Computed values

Compound & Space group & Functional & Unit cell volume [Å³] & Number of formula units Z & Volume per atom [Å³] \\
\hline
orthorhombic niobium tungsten silicide NbWSi & Fmmm, No. 69 & HSE & 363.6 & 8 & 15.15 \\